cadmium chloride (space group P-3m1) by PBE+D3(BJ) => unit cell volume (Z = 1) 75.04 Å³, volume per atom 25.01 Å³
BiSbS3 (space group C2/m) by r2SCAN+D4 => cell volume V 525.0 Å³, number of atoms in the cell 20
PtWSe4 (space group P42/mcm) by r2SCAN+rVV10 => volume of the unit cell 349.3 Å³, number of atoms in the cell 12, volume per atom 29.11 Å³
MoSi2-type OsAl2 by r2SCAN+rVV10 => cell volume (6 atoms) 82.38 Å³